First-principles data

We ran HSE06 hybrid DFT on tin diselenide [R-3m, No. 166] and found that its calculated monolayer band gap is 1.47 eV.

We ran HSE06 hybrid DFT on Ti2N2BrCl [Pmm2, No. 25] and found that its calculated monolayer band gap is 1.60 eV.

We ran HSE06 hybrid DFT on BaIrGa [P4/nmm, No. 129] and found that its calculated monolayer band gap is 0.43 eV.

When CoTa2F12 [P-1] is calculated with HSE06 hybrid DFT, the calculated monolayer band gap is 5.09 eV.